Simulation summary

Task: estimate the r2SCAN result for Sm3TaO7 (C2221).
Answer: unit cell volume 621.7 Å³ and number of atoms in the cell 44

Task: estimate the r2SCAN result for SrCaBiF2 (I4mm).
Answer: volume of the unit cell (10 atoms) 219.8 Å³

Q: What does PBE give for Ti7Sb (Im-3m)?
A: The unit cell volume is 281.3 Å³ and the number of atoms in the cell is 16.

Q: What does r2SCAN+rVV10 give for NbAsO3 (Immm)?
A: The unit cell volume is 234.6 Å³ and the number of formula units Z is 4.

Task: estimate the PET-OMAD-S (machine-learned potential) result for SrCd3O4 (Pm-3m).
Answer: cell volume V (Z = 1) 111.0 Å³ and volume per atom 13.87 Å³

Task: estimate the r2SCAN result for CdFePa2O8 (I-4).
Answer: unit cell volume 307.7 Å³ and number of atoms in the cell 24

Task: estimate the MACE-MPA-0 (machine-learned potential) result for In2Ga3AlAs6 (Cm).
Answer: conventional cell volume (24 atoms) 616.5 Å³

Q: What does PBE give for MnFeCo (Pnma)?
A: The conventional cell volume (Z = 4) is 139.4 Å³ and the volume per atom is 11.62 Å³.

Task: estimate the r2SCAN+SOC result for TaWB (Cmcm).
Answer: volume of the conventional unit cell (12 atoms) 153.6 Å³ and volume per atom 12.80 Å³

Q: What does PBEsol give for NaYSeTe (R3m)?
A: The conventional cell volume (hexagonal axes, 12 atoms) is 332.5 Å³ and the volume per atom is 27.71 Å³.

Task: estimate the r2SCAN result for Pb2ScSbO6 (Amm2).
Answer: cell volume (20 atoms) 271.0 Å³ and volume per atom 13.55 Å³

Q: What does B3LYP give for monoclinic GeP (C2/m) (remark: it relaxed far from the starting structure)?
A: The unit-cell volume is 889.9 Å³ and the number of formula units Z is 12.